Computed values

## Y2Ru2SnC (space group Immm, No. 71)
r2SCAN results
net moment per formula unit: 0.00 μB